DFT results

Calculations on Ni3Au (P63/mmc) with r²SCAN yield a cell volume (Z = 2) of 98.84 Å³.

Calculations on hexagonal Ce3Al with optB88-vdW yield a cell volume (8 atoms) of 207.0 Å³.

Calculations on Ti12Zn2AlGa (Fm-3) with PBEsol yield a cell volume of 1002 Å³, a number of atoms in the cell of 64 and a volume per atom of 15.66 Å³.

Calculations on sigma-Ta2Al with HSE06 yield a cell volume of 510.0 Å³ and a number of formula units Z of 10.

Calculations on MoCu3Al6 (P3m1) with SevenNet-0 (machine-learned potential) yield a cell volume of 154.2 Å³ and a number of formula units Z of 1.

Calculations on RbMgInF4 (I4mm) with SevenNet-l3i5 (machine-learned potential) yield a cell volume of 242.9 Å³, a number of atoms in the cell of 14 and a volume per atom of 17.35 Å³.

With r²SCAN+rVV10, we obtain for Ti3AlC (Pm-3m) a cell volume of 72.00 Å³, a number of atoms in the cell of 5 and a volume per atom of 14.40 Å³.

Calculations on W31Zn (Fm-3m) with r²SCAN yield a cell volume (128 atoms) of 2029 Å³ and a volume per atom of 15.85 Å³.

Calculations on Ba3Er2P4S16 (Pbcn) with HSE06 yield a cell volume of 2539 Å³, a number of atoms in the cell of 100 and a volume per atom of 25.39 Å³.

With LDA, we obtain for Re4S4Te3Se (R3m) a cell volume (hexagonal axes) of 723.1 Å³ and a number of formula units Z of 3.

Calculations on AlGa2As3 (P3m1) with PBEsol yield a cell volume (Z = 1) of 136.6 Å³ and a volume per atom of 22.77 Å³.

Calculations on ErNbAl4 (F-43m) with r²SCAN yield a cell volume of 419.8 Å³ and a number of atoms in the cell of 24.